Calculated properties

Q: What does r2SCAN + spin-orbit coupling give for orthorhombic Ni2CoSc2 (Immm)?
A: The m_orb(Sc) for M ∥ b is -0.001 μ_B, the m_orb(Co) for M ∥ b is 0.076 μ_B, the m_orb(Ni) for M ∥ b is 0.023 μ_B, the orbital moment of Co for a-axis magnetisation is 0.080 μ_B and the orbital moment of Ni for a-axis magnetisation is 0.018 μ_B.

Task: estimate the r2SCAN + spin-orbit coupling result for V4CrCo (P4/mmm).
Answer: orbital magnetic moment of cobalt with spins along c 0.043 μ_B, orbital moment of Cr for a-axis magnetisation -0.006 μ_B and orbital moment of Co for a-axis magnetisation 0.044 μ_B

Q: What does r2SCAN + spin-orbit coupling give for tetragonal ZnRuFeNb (I-4m2)?
A: The orbital moment of Ru for a-axis magnetisation is -0.005 μ_B.

Task: estimate the r2SCAN + spin-orbit coupling result for ZrFeIn5 (P4/mmm).
Answer: orbital magnetic moment of iron with spins along c 0.065 μ_B and orbital moment of Fe for a-axis magnetisation 0.082 μ_B

Q: What does r2SCAN + spin-orbit coupling give for orthorhombic RhCo2Mo (Cmcm)?
A: The orbital moment of Mo for a-axis magnetisation is -0.005 μ_B, the orbital moment of Co for a-axis magnetisation is 0.049 μ_B, the orbital magnetic moment of cobalt with spins along c is 0.054 μ_B and the orbital magnetic moment of rhodium with spins along c is -0.001 μ_B.

Q: What does r2SCAN + spin-orbit coupling give for CoNi2Ir (Pmm2)?
A: The m_orb(Co) for M ∥ b is 0.079 μ_B and the orbital magnetic moment of cobalt with spins along c is 0.088 μ_B.

Task: estimate the r2SCAN + spin-orbit coupling result for CoPt2 (Cmcm).
Answer: m_orb(Co) for M ∥ b 0.070 μ_B

Q: What does r2SCAN + spin-orbit coupling give for tetragonal Pt9Fe2Ta (P4/mmm)?
A: The orbital moment of Ta for a-axis magnetisation is -0.004 μ_B and the m_orb(Ta) for M ∥ b is 0.001 μ_B.

Task: estimate the r2SCAN + spin-orbit coupling result for tetragonal PtPdCoFe (I-4m2).
Answer: orbital magnetic moment of cobalt with spins along c 0.082 μ_B

Task: estimate the r2SCAN + spin-orbit coupling result for tetragonal WTaMnO6 (P42nm).
Answer: orbital magnetic moment of manganese with spins along c -0.008 μ_B, orbital magnetic moment of tantalum with spins along c 0.000 μ_B, orbital magnetic moment of tungsten with spins along c -0.152 μ_B, orbital moment of Mn for a-axis magnetisation 0.000 μ_B, orbital moment of Ta for a-axis magnetisation -0.013 μ_B and orbital moment of W for a-axis magnetisation -0.132 μ_B

Q: What does r2SCAN + spin-orbit coupling give for tetragonal FeHfAs (P4/nmm)?
A: The orbital magnetic moment of iron with spins along c is 0.064 μ_B, the orbital magnetic moment of arsenic with spins along c is -0.004 μ_B and the orbital moment of Fe for a-axis magnetisation is 0.092 μ_B.

Q: What does r2SCAN + spin-orbit coupling give for AlTiV2O6 (R3)?
A: The orbital magnetic moment of titanium with spins along c is -0.001 μ_B and the orbital moment of Ti for a-axis magnetisation is -0.003 μ_B.

Task: estimate the r2SCAN + spin-orbit coupling result for monoclinic CrCd2Rb3Cl9 (C2/m).
Answer: m_orb(Cr) for M ∥ [1 0 −0.79] -0.032 μ_B

Task: estimate the r2SCAN + spin-orbit coupling result for V2CrFe (P4/mmm).
Answer: orbital magnetic moment of vanadium with spins along c -0.022 μ_B and orbital moment of V for a-axis magnetisation -0.022 μ_B

Q: What does r2SCAN + spin-orbit coupling give for tetragonal CoFe2Ti3 (P4/mmm)?
A: The orbital magnetic moment of cobalt with spins along c is 0.039 μ_B and the orbital moment of Co for a-axis magnetisation is 0.039 μ_B.

Task: estimate the r2SCAN + spin-orbit coupling result for orthorhombic CoMg2Sc3 (Cmmm).
Answer: orbital magnetic moment of cobalt with spins along c 0.020 μ_B

Q: What does r2SCAN + spin-orbit coupling give for tetragonal NiFe2Nb (P4/mmm)?
A: The orbital moment of Nb for a-axis magnetisation is -0.015 μ_B and the orbital moment of Ni for a-axis magnetisation is 0.005 μ_B.

Q: What does r2SCAN + spin-orbit coupling give for hexagonal MnSc2Si3 (P63/mmc)?
A: The orbital magnetic moment of scandium with spins along c is -0.001 μ_B and the orbital moment of Sc for a-axis magnetisation is -0.003 μ_B.

Task: estimate the r2SCAN + spin-orbit coupling result for ScCoNiZn (F-43m).
Answer: orbital magnetic moment of cobalt with spins along c 0.046 μ_B, orbital magnetic moment of nickel with spins along c 0.022 μ_B, orbital moment of Co for a-axis magnetisation 0.047 μ_B and orbital moment of Ni for a-axis magnetisation 0.016 μ_B

Task: estimate the r2SCAN + spin-orbit coupling result for tetragonal MnCuOSe (P4/nmm).
Answer: μ_orb of Cu (spins ∥ [110]) 0.021 μ_B

Task: estimate the r2SCAN + spin-orbit coupling result for orthorhombic Co2LaAsN (Cmcm).
Answer: orbital magnetic moment of cobalt with spins along c 0.085 μ_B and orbital moment of Co for a-axis magnetisation 0.082 μ_B

Q: What does r2SCAN + spin-orbit coupling give for rhombohedral Ni9Zr2Ca (R-3m)?
A: The orbital magnetic moment of zirconium with spins along c is -0.004 μ_B and the orbital moment of Zr for a-axis magnetisation is -0.003 μ_B.

Q: What does r2SCAN + spin-orbit coupling give for LaFeIn5 (P4/mmm)?
A: The orbital magnetic moment of iron with spins along c is 0.061 μ_B and the orbital moment of Fe for a-axis magnetisation is 0.077 μ_B.

Q: What does r2SCAN + spin-orbit coupling give for rhombohedral MnBaF6 (R-3m)?
A: The orbital moment of Mn for a-axis magnetisation is -0.018 μ_B.